RbKNiH6 [P3m1]
functional: r²SCAN+rVV10
energy above hull: 46 meV/atom
cohesive energy: 2.53 eV/atom
density: 2.57 g/cm³

La2ZrN2S2 [I4/mmm]
functional: r2SCAN
energy above hull: 29 meV/atom
cohesive energy: 6.28 eV/atom
density: 5.69 g/cm³

CdReO4F [C2/m]
functional: r2SCAN
energy above hull: 53 meV/atom
cohesive energy: 4.81 eV/atom
density: 5.43 g/cm³
formation energy with spin-orbit coupling: -1.816 eV/atom

PbCu4(SeO3)4Br2 [C2/c]
functional: r2SCAN
energy above hull: 0.0 meV/atom
cohesive energy: 3.67 eV/atom
density: 5.01 g/cm³
formation energy with spin-orbit coupling: -0.817 eV/atom

TlMgPuBr6 (thallium magnesium plutonium bromide) [P-31c]
functional: r²SCAN+rVV10
energy above hull: 58 meV/atom
cohesive energy: 3.47 eV/atom
density: 5.10 g/cm³
formation energy with spin-orbit coupling: -1.571 eV/atom

azurite Cu3(CO3)2(OH)2
functional: r2SCAN
energy above hull: 0.0 meV/atom
cohesive energy: 4.72 eV/atom
density: 3.76 g/cm³
observed: density = 3.8 g/cm³ (azurite, specific gravity)

Ba3Fe2RhO9 [P63mc]
functional: r²SCAN+U
energy above hull: 0.0 meV/atom
density: 6.36 g/cm³

CsRa2BiO5 [Immm]
functional: r2SCAN
energy above hull: 0.0 meV/atom
cohesive energy: 4.21 eV/atom
density: 7.87 g/cm³
formation energy with spin-orbit coupling: -1.924 eV/atom

MnInMoF6 (manganese indium molybdenum fluoride) [P-31c]
functional: r²SCAN+U
energy above hull: 65 meV/atom
density: 3.95 g/cm³

BaZnO2 [Pna21]
functional: r2SCAN
energy above hull: 79 meV/atom
cohesive energy: 4.48 eV/atom
density: 5.71 g/cm³

RbIn2TaCl8 (rubidium indium tantalum chloride) [P2/m]
functional: r²SCAN+rVV10
energy above hull: 88 meV/atom
cohesive energy: 3.60 eV/atom
density: 3.54 g/cm³
formation energy with spin-orbit coupling: -1.521 eV/atom

YOI [P4/nmm]
functional: r²SCAN+rVV10
energy above hull: 0.0 meV/atom
cohesive energy: 5.93 eV/atom
density: 5.44 g/cm³
formation energy with spin-orbit coupling: -3.037 eV/atom

cubic KCoF3
functional: r²SCAN+U
energy above hull: 0.0 meV/atom
density: 3.83 g/cm³
observed: density = 3.821 g/cm³ (cubic perovskite, 298 K, X-ray density)

Cs2RbMgH5 (cesium rubidium magnesium hydride) [Immm]
functional: r2SCAN
energy above hull: 34 meV/atom
cohesive energy: 2.00 eV/atom
density: 3.34 g/cm³

TlH2I4 [P1]
functional: r²SCAN+rVV10
energy above hull: 58 meV/atom
cohesive energy: 2.00 eV/atom
density: 4.70 g/cm³
formation energy with spin-orbit coupling: -0.142 eV/atom

Na2UBr6 (sodium uranium bromide) [P-31m]
functional: r²SCAN+rVV10
energy above hull: 0.0 meV/atom
cohesive energy: 3.60 eV/atom
density: 4.40 g/cm³

Cs2CdFe3F12 [C2/m]
functional: r²SCAN+U
energy above hull: 8 meV/atom
density: 4.28 g/cm³